O vacancy in IrV3O9 (C2/c) (site 8f at 0.1 0.39 0.91, in the growth that favours it most) was studied in r2SCAN with HSE06 band edges (remark: further charges may be stable), where its formation energy for EF in the middle of the band gap equals 2.04 eV.
Within r2SCAN with HSE06 band edges, the point defect v(S) in wurtzite-stannite HgCu2SiS4 (Wyckoff position 2a (0, 0.36, 0.09)) is found to have a number of unpaired electrons in the 0 charge state of 0.00 and a number of unpaired electrons in the -1 charge state of 1.
Within r2SCAN with HSE06 band edges, the point defect v(Al) in orthorhombic AlZnON (No. 26) (remark: further charges may be stable) is found to have a 0–0 transition energy for hole capture starting from charge state -2 of 1.98 eV, a relaxation energy for hole capture in charge state -2 of 0.64 eV, a ⟨ħω⟩ (h⁺ capture, initial q = -2) of 59 meV, a lower bound on the electron–phonon coupling strength (Huang–Rhys S) for hole capture at defect charge -2 of 10.9, a crossing-point barrier for nonradiative multiphonon hole capture by the center in charge state -2 of 0.70 eV and an emission peak energy for radiative hole capture in charge state -2 of 1.34 eV.
Within r2SCAN+D3(BJ)-ATM, the point defect Y(In) in monoclinic In2Si2O7 (No. 12) (1 of 8 replaced) is found to have a ΔE_sub of -5.44 eV.
Within r2SCAN+rVV10, triclinic C30H38O6 (No. 2) is found to have a VB1–VB2 splitting of 0.23 eV.
monticellite (CaMgSiO4) (Pnma) was studied in DFT (r2SCAN), where its F_vib including zero-point energy at 50 K equals 82 meV/atom, its F_vib including zero-point energy at 100 K equals 81 meV/atom, its F_vib including zero-point energy at 200 K equals 75 meV/atom, its F_vib including zero-point energy at 298 K equals 62 meV/atom, its F_vib including zero-point energy at 600 K equals -9 meV/atom and its F_vib including zero-point energy at 1000 K equals -157 meV/atom.
Sn4GeS6 (Cc) was studied in r2SCAN+rVV10 (remark: elastically unstable), where its stiffness coefficient c44 equals 8.3 GPa, its stiffness coefficient c55 equals 6.1 GPa, its stiffness coefficient c66 equals 0.8 GPa, its stiffness coefficient c15 equals -1.6 GPa, its stiffness coefficient c25 equals 4.3 GPa and its stiffness coefficient c35 equals 6.8 GPa.
wurtzite BP (uniaxial strain ε = +1.6% along [11-20]) was studied in PET-OMat-S (machine-learned potential), where its lowest zone-centre optic mode frequency (negative when imaginary) equals 214.4 1/cm.